Calculated properties

At the HSE06+D3 level, trigonal Ca2Ga2Se2S3 (space group P-3m1) shows a ΔEf of -1.5 eV per atom.